Computed values

* cubic La4NTe4 (P-43m): r2SCAN+rVV10 net moment 0.00 μB/formula unit
* hexagonal Nb4BaNa2O8 (P6_3/mmc): r2SCAN+rVV10 net magnetic moment 0.00 μB per formula unit
* TbCu3S3 (R-3): r²SCAN (remark: 4f moments left out) total magnetic moment per formula unit 0.00 μB
* ThTi2O6 (P-31m): HSE06 net magnetic moment per f.u. 0.00 μB
* tetragonal Bi2Mn2BaO (P4/mmm): AM05+U+SOC total magnetic moment 0.00 μB per formula unit
* cubic AuTi3O (Pm-3m): r2SCAN+rVV10 net magnetic moment 1.88 μB per formula unit
* monoclinic InNO2Cl2 (C2/c): rev-vdW-DF2 net magnetic moment 0.00 μB per formula unit
* orthorhombic PdMgLi (Pbam): r²SCAN net magnetic moment per f.u. 0.00 μB
* hexagonal Mo3CsS3 (P6_3/m): r²SCAN total spin moment 0.00 μB/formula unit
* trigonal ZnMn2Te3 (P-3m1): HSEsol (remark: another spin order may be lower) magnetic moment per formula unit 9.54 μB
* trigonal FeTi2F9 (P-3m1): TM (remark: another spin order may be lower) net magnetic moment per f.u. 3.0 μB
* monoclinic UY2Li3Se6 (C2/m): r²SCAN net magnetisation 3.0 μB per formula unit